Calculated properties

- SnKBr2F (No. 11): r²SCAN+rVV10 cell volume 268.3 Å³, number of atoms in the cell 10
- Hf2SrKO6 (No. 123): PBEsol volume of the conventional unit cell 140.1 Å³, number of formula units Z 1
- Mo2Zr2CN3 (No. 65): PBEsol unit cell volume 176.8 Å³, number of formula units Z 2, volume per atom 11.05 Å³
- AuO2F6 (No. 2): r²SCAN+D3(BJ) unit cell volume (9 atoms) 117.6 Å³, volume per atom 13.07 Å³
- IrNb (No. 10): PBEsol cell volume (Z = 3) 93.59 Å³
- Al9Ga6Mg3Ho2 (No. 166): r2SCAN cell volume (hexagonal axes) 1078 Å³, number of atoms in the cell 60
- Heusler SnVFe2: HSE06+D3 conventional cell volume 216.5 Å³, number of atoms in the cell 16, volume per atom 13.53 Å³
- Ga6Sr5Ba (No. 8): SOGGA11 cell volume 954.4 Å³, number of atoms in the cell 24
- FeMnBaAs2 (No. 66): r2SCAN unit-cell volume 451.4 Å³, number of formula units Z 4
- hexagonal diamond Sn (P63/mmc): GFN1-xTB (tight binding) unit cell volume (4 atoms) 138.1 Å³
- Hf2O (No. 58): SCAN+rVV10 conventional cell volume 88.68 Å³, number of atoms in the cell 6, volume per atom 14.78 Å³
- quadruple perovskite Ru4Cu3LaO12: PBEsol unit cell volume (40 atoms) 408.8 Å³